Crystal, Space group, Method, Drude plasma frequency [eV], "vF,rms [×10⁵ m/s]", Product of electrical resistivity ρ and carrier mean free path λ [×10⁻¹⁶ Ω m²], Plasma frequency along the direction where it is lowest [eV], ħω_p (max) [eV], Best-axis ρλ [×10⁻¹⁶ Ω m²]
La6GeSe2S3, C2/m, r2SCAN+rVV10, 3.07, 4.88, 26.9, 2.59, 3.29, 23.7
niobium vanadium boride (NbV2B6), No. 191, r²SCAN, 6.03, 5.41, 7.75, 5.54, 6.89, 6.22